{"formula": "CoNi4Ag3", "sg": "P4mm", "xc": "MVS", "remark": "another spin order may be lower", "total spin moment [μB/formula unit]": 4.6}
{"formula": "BeIn2Al6SiN10", "sg": "P1", "xc": "HSE06 hybrid DFT", "magnetic moment [μB per formula unit]": 0.00}